When RbMnPaSe4 (rubidium manganese protactinium selenide) (No. 11) is calculated with r2SCAN+rVV10, the mean atomic volume is 29 A^3/atom. When Gd2Pd2In (P4/mbm) is calculated with r²SCAN, the B0 is 89 GPa. When Rh3GaB (P63/mmc) is calculated with r²SCAN, the width of the energy range where the principal components of Re ε differ in sign is 0.00 eV and the interband ε2 averaged over 800–2500 nm is 34. When a neutral Pt monovacancy (next to 6 Ag and 6 Pt) in intermetallic Pt7Ag5 (No. 12) (36-atom cell, Ag-rich) is calculated with AM05 (remark: doubtful: it includes the strain energy of another functional's geometry), the ΔEf is 2.2 eV. When Ti4N (titanium nitride) (No. 221) is calculated with r²SCAN, the modulus of rigidity is 89 GPa and the tensile modulus is 226 GPa. We ran r2SCAN+rVV10 on R-3m Bi4Se3(0001) on I-42d CaGeN2(110) and found that its minimum atom–atom distance between film and substrate is 2.25 Å and its interface dipole potential step ΔV is 0.875 eV. When Eu3As2S8 (No. 167) is calculated with r2SCAN+rVV10, the single-crystal elastic constant C11 is 49.4 GPa, the single-crystal elastic constant C12 is 20.6 GPa, the single-crystal elastic constant C13 is 22.9 GPa, the single-crystal elastic constant C33 is 70.4 GPa, the single-crystal elastic constant C44 is 6.3 GPa and the single-crystal elastic constant C14 is 0.6 GPa. When Ca3NiAl3Si2 (calcium nickel aluminum silicide) (No. 189) is calculated with r²SCAN, the mean net atomic charge of Ca from Bader analysis is 1.31 e, the mean net atomic charge of Ni from Bader analysis is -1.77 e, the mean net atomic charge of Al from Bader analysis is 0.70 e and the mean net atomic charge of Si from Bader analysis is -2.13 e.